* orthorhombic TlCuZrS<sub>3</sub> (thallium copper zirconium sulfide) [Cmcm, No. 63], for T = 300 K: r2SCAN cubic forces at classical thermal displacements percent of harmonic 22, four phonon percent of heat carrying phonons scattering 19, tunnelling percent of conductivity 11
* ZrOTe [P4/nmm], at 600 K: r2SCAN+rVV10 cubic forces at classical thermal displacements percent of harmonic 21, four phonon percent of heat carrying phonons scattering 8, tunnelling percent of conductivity 3
* rhombohedral Sr<sub>3</sub>CoScO<sub>6</sub> (strontium cobalt scandium oxide) [R-3c, No. 167], for T = 300 K: r2SCAN+U cubic forces at classical thermal displacements percent of harmonic 13, four phonon percent of heat carrying phonons scattering 4, tunnelling percent of conductivity 6
* monoclinic W<sub>6</sub>PCl<sub>17</sub> [C2, No. 5], for T = 300 K: r2SCAN+U+rVV10 cubic forces at classical thermal displacements percent of harmonic 18, four phonon percent of heat carrying phonons scattering 10, tunnelling percent of conductivity 11
* monoclinic Ba<sub>2</sub>P<sub>7</sub>I [P2<sub>1</sub>/m, No. 11], for T = 300 K: r2SCAN+rVV10 cubic forces at classical thermal displacements percent of harmonic 17, four phonon percent of heat carrying phonons scattering 10, tunnelling percent of conductivity 6
* zircon-type ZrSiO<sub>4</sub>, for T = 300 K: r2SCAN cubic forces at classical thermal displacements percent of harmonic 12, four phonon percent of heat carrying phonons scattering 4, tunnelling percent of conductivity 2
* tetragonal NiAsO<sub>4</sub> [I4<sub>1</sub>md, No. 109], for T = 600 K: r2SCAN+U cubic forces at classical thermal displacements percent of harmonic 17, four phonon percent of heat carrying phonons scattering 12, tunnelling percent of conductivity 11
* trigonal Ca<sub>2</sub>Bi<sub>2</sub>Se<sub>5</sub> (calcium bismuth selenide) [P-3m1, No. 164], for T = 300 K: r2SCAN+rVV10 cubic forces at classical thermal displacements percent of harmonic 20, four phonon percent of heat carrying phonons scattering 7, tunnelling percent of conductivity 7
* NiU2O6 [P321], at 300 K: r2SCAN+U cubic forces at classical thermal displacements percent of harmonic 14, four phonon percent of heat carrying phonons scattering 3, tunnelling percent of conductivity 9
* orthorhombic CuAlTeS [I2<sub>1</sub>2<sub>1</sub>2<sub>1</sub>, No. 24], for T = 300 K: r2SCAN cubic forces at classical thermal displacements percent of harmonic 20, four phonon percent of heat carrying phonons scattering 16, tunnelling percent of conductivity 3
* orthorhombic CeSi<sub>3</sub>N<sub>5</sub> [P2<sub>1</sub>2<sub>1</sub>2<sub>1</sub>, No. 19], for T = 600 K: r2SCAN cubic forces at classical thermal displacements percent of harmonic 17, four phonon percent of heat carrying phonons scattering 8, tunnelling percent of conductivity 22
* trigonal GaSiPS [P3m1, No. 156], for T = 300 K: r2SCAN+rVV10 cubic forces at classical thermal displacements percent of harmonic 16, four phonon percent of heat carrying phonons scattering 9, tunnelling percent of conductivity 0.00
* cubic thulium(III) oxide, for T = 300 K: r2SCAN cubic forces at classical thermal displacements percent of harmonic 14, four phonon percent of heat carrying phonons scattering 2, tunnelling percent of conductivity 5
* YWN3 [Pm], at 300 K: r2SCAN cubic forces at classical thermal displacements percent of harmonic 13, four phonon percent of heat carrying phonons scattering 4, tunnelling percent of conductivity 1
* Rb2MnH5 (rubidium manganese hydride) [P4/mmm], T = 300 K: r2SCAN cubic forces at classical thermal displacements percent of harmonic 25
* monoclinic lanthanum tantalate (LaTaO<sub>4</sub>) [C2/c, No. 15], for T = 600 K: r2SCAN cubic forces at classical thermal displacements percent of harmonic 20, four phonon percent of heat carrying phonons scattering 14, tunnelling percent of conductivity 26
* CoFeGe2O6 [C2/c], T = 300 K: r2SCAN+U cubic forces at classical thermal displacements percent of harmonic 16, four phonon percent of heat carrying phonons scattering 4, tunnelling percent of conductivity 6
* trigonal Ba-Mg-Bi compound BaMg<sub>5</sub>Bi<sub>4</sub> [P-3m1, No. 164], for T = 300 K: r2SCAN+rVV10 cubic forces at classical thermal displacements percent of harmonic 24, four phonon percent of heat carrying phonons scattering 14, tunnelling percent of conductivity 11
* Ca2ThSi8O20 [I422], at 300 K: r2SCAN cubic forces at classical thermal displacements percent of harmonic 13
* hexagonal Sb<sub>2</sub>Te, for T = 300 K: r2SCAN+rVV10 cubic forces at classical thermal displacements percent of harmonic 19, four phonon percent of heat carrying phonons scattering 15, tunnelling percent of conductivity 7
* tetragonal Ba<sub>3</sub>Sc<sub>2</sub>F<sub>12</sub> (barium scandium fluoride) [P4/mbm, No. 127], for T = 300 K: r2SCAN cubic forces at classical thermal displacements percent of harmonic 18, four phonon percent of heat carrying phonons scattering 9, tunnelling percent of conductivity 24
* Ga3AlP4 [P-43m], at 300 K: r2SCAN cubic forces at classical thermal displacements percent of harmonic 15, four phonon percent of heat carrying phonons scattering 8, tunnelling percent of conductivity 0.00
* rhombohedral RbPrS<sub>2</sub> (rubidium praseodymium sulfide) [R-3m, No. 166], for T = 600 K: r2SCAN+rVV10 cubic forces at classical thermal displacements percent of harmonic 30, four phonon percent of heat carrying phonons scattering 17, tunnelling percent of conductivity 6
* cubic CoScTe (cobalt scandium telluride) [F-43m, No. 216], for T = 600 K: r2SCAN cubic forces at classical thermal displacements percent of harmonic 20, four phonon percent of heat carrying phonons scattering 9, tunnelling percent of conductivity 1
* monoclinic YAu<sub>2</sub>(SO<sub>4</sub>)<sub>4</sub> [C2/m, No. 12], for T = 600 K: r2SCAN cubic forces at classical thermal displacements percent of harmonic 18, four phonon percent of heat carrying phonons scattering 24, tunnelling percent of conductivity 37
* Co3V2O8 [Cmc21], at 600 K: r2SCAN+U cubic forces at classical thermal displacements percent of harmonic 23, four phonon percent of heat carrying phonons scattering 8, tunnelling percent of conductivity 20
* MgMn(CO3)2 [R-3], at 600 K: r2SCAN+U cubic forces at classical thermal displacements percent of harmonic 17, four phonon percent of heat carrying phonons scattering 18, tunnelling percent of conductivity 13
* tetragonal MgNiPdF<sub>6</sub> (magnesium nickel palladium fluoride) [P4<sub>2</sub>nm, No. 102], for T = 300 K: r2SCAN+U cubic forces at classical thermal displacements percent of harmonic 22, four phonon percent of heat carrying phonons scattering 9, tunnelling percent of conductivity 5
* NaInSi<sub>2</sub>O<sub>6</sub> pyroxene, for T = 300 K: r2SCAN cubic forces at classical thermal displacements percent of harmonic 14, four phonon percent of heat carrying phonons scattering 14, tunnelling percent of conductivity 11
* orthorhombic tellurium trioxide (TeO<sub>3</sub>) [Pnma, No. 62], for T = 300 K: r2SCAN cubic forces at classical thermal displacements percent of harmonic 13, four phonon percent of heat carrying phonons scattering 2, tunnelling percent of conductivity 1
* MgNiMn3O8 (magnesium nickel manganese oxide) [R-3m], T = 300 K: r2SCAN+U cubic forces at classical thermal displacements percent of harmonic 13, four phonon percent of heat carrying phonons scattering 3, tunnelling percent of conductivity 2
* AlVO4 [C2/m], at 300 K: r2SCAN cubic forces at classical thermal displacements percent of harmonic 12, four phonon percent of heat carrying phonons scattering 5, tunnelling percent of conductivity 4